First-principles data

Crystal  Space group  Method  Remark  Result
InGa2AlAs4  R3m  GFN1-xTB (tight binding)  -  unit cell volume (hexagonal axes, 48 atoms) 1147 Å³
Cu2Al2TeSeS2  No. 1  PET-MAD-S 1.6+D3(BJ) (machine-learned potential)  -  unit cell volume 333.2 Å³; number of atoms in the cell 16; volume per atom 20.82 Å³
Zr3TiW2Si4  No. 38  PET-OMAD-S (machine-learned potential)  -  unit cell volume 322.3 Å³; number of formula units Z 2
1T-chromium ditelluride  -  PBE  -  unit cell volume (3 atoms) 78.93 Å³
Heusler TiCo2Al  No. 225  r²SCAN  -  unit cell volume 195.0 Å³; number of formula units Z 4
AgCuAl2Se4  No. 121  PBEsol  -  unit cell volume 361.7 Å³; number of formula units Z 2; volume per atom 22.61 Å³
Ta2CB  No. 164  HSEsol+SOC  -  unit cell volume 96.53 Å³; number of formula units Z 2
Mg3Pt2Au  P4/mmm  OFR2  -  unit cell volume (6 atoms) 95.09 Å³
Cs2B6H6  No. 225  r²SCAN  -  unit cell volume 878.1 Å³; number of atoms in the cell 56; volume per atom 15.68 Å³
Ba4MgTe5  No. 139  HSE06  -  unit cell volume 815.1 Å³; number of atoms in the cell 20
IrCo2NiSi4  No. 6  MACE-MPA-0 (machine-learned potential)  doubtful: it relaxed to a cell whose proportions differ from the given one's by over 8%  unit cell volume (Z = 1) 100.0 Å³; volume per atom 12.51 Å³
ZrTi2Pt2NiGe3  No. 8  PBEsol  -  unit cell volume (Z = 2) 307.4 Å³
rutile germanium oxide  No. 136  PET-OMAD-S (machine-learned potential)  -  unit cell volume 56.51 Å³; number of atoms in the cell 6
MgCd2ZnO4  No. 38  PBEsol  -  unit cell volume (16 atoms) 222.5 Å³
In5AlP4Sb2  No. 8  r²SCAN  -  unit cell volume (24 atoms) 666.3 Å³; volume per atom 27.76 Å³
Cd7HgS8  No. 156  PBEsol  -  unit cell volume 396.6 Å³; number of formula units Z 1
Ba15SrCu16O24  No. 8  r²SCANh  -  unit cell volume 2339 Å³; number of formula units Z 2; volume per atom 20.88 Å³
InGa4P3NSb  No. 8  PBEsol  -  unit cell volume (20 atoms) 405.4 Å³; volume per atom 20.27 Å³
CdSnS2  No. 123  PBEsol  -  unit cell volume 85.71 Å³; number of atoms in the cell 4
Co3CuAl2  No. 99  HSE06  doubtful: the cell isn't fully relaxed  unit cell volume 75.83 Å³; number of atoms in the cell 6
Sn6S2PoTe3  No. 12  r²SCAN  -  unit cell volume (Z = 2) 727.4 Å³; volume per atom 30.31 Å³
Hf2ZrTiO8  No. 8  PET-OMat-S (machine-learned potential)  -  unit cell volume 328.0 Å³; number of formula units Z 2
Ti2Ag  I4/mmm  r²SCAN  -  unit cell volume 102.5 Å³; number of atoms in the cell 6
Pb5Ge7  No. 5  PET-OMat-S (machine-learned potential)  doubtful: it relaxed to a cell whose proportions differ from the given one's by over 8%  unit cell volume 639.8 Å³; number of atoms in the cell 24
C40 tantalum digermanide  -  PBEsol  -  unit cell volume (9 atoms) 142.6 Å³
samarium dititanate (Sm2Ti2O7)  No. 4  r²SCAN  -  unit cell volume 532.8 Å³; number of atoms in the cell 44
BiAlO3  No. 148  HSE06  -  unit cell volume (hexagonal axes) 497.1 Å³; number of formula units Z 6; volume per atom 16.57 Å³
WCo2B4  No. 71  r²SCAN  -  unit cell volume (14 atoms) 113.7 Å³
Be6P3N  No. 206  r²SCAN  -  unit cell volume (80 atoms) 911.2 Å³; volume per atom 11.39 Å³
Na3SbS3  R3c  PBEsol  -  unit cell volume (hexagonal axes) 942.1 Å³; number of atoms in the cell 42; volume per atom 22.43 Å³
Ag3Pd  No. 221  EAM (force field)  -  unit cell volume (Z = 1) 65.37 Å³; volume per atom 16.34 Å³
ScBiO3  P63/mmc  r²SCAN  -  unit cell volume 152.7 Å³; number of formula units Z 2; volume per atom 15.27 Å³